DFT results

[ensemble Monte Carlo (on r²SCAN's valleys corrected by HSE06)] In4Se3S in P63mc: relative decrease in electron velocity between the peak-velocity field and twice that field = 31 %, peak electron drift velocity = 1.40 10⁷ cm/s, field required for 90% of maximum electron velocity = 16 kV/cm, electron mobility parallel to the electric field (Monte Carlo) = 1100 cm2/V·s, electric field at peak electron drift velocity = 23 kV/cm, mean electron energy ⟨E⟩ (F = 100 kV/cm) = 0.585 eV